{"compound": "PtPdSe₂", "space_group": "P4₂/m, #84", "method": "r2SCAN", "magnetic moment [μB/formula unit]": 0.00}
{"compound": "PdK₅Sb₂", "space_group": "R3̄m, #166", "method": "r2SCAN", "remark": "the magnetic order is undecided", "magnetic moment [μB/formula unit]": 0.00}